Simulation summary

When a (100) slab of thallium fluoride (TlF) [Pbcm] is calculated with r2SCAN+rVV10, the surface EA (semi-local DFT) is 2.72 eV and the surface ionisation potential from a semi-local functional is 5.83 eV.